CsTiI3 (P63/mmc) by PBEsol+DMFT -> theoretical electronic band gap 0.00 eV
Li2RuO3 (C2/m) by r²SCAN -> equilibrium crystal shape (ECS) elongation 1.03, relative area of the most exposed facet family in the Wulff construction 34.3 %, Wulff crystal sphericity 0.89
MgTi2O4 (Fd-3m), biaxial ε∥ = -2.4%, (111) plane by GFN1-xTB (tight binding) -> volume per atom 9.0 Å3/atom
Al5N3O3 (Pmm2) by r²SCAN50 -> theoretical electronic band gap 8.44 eV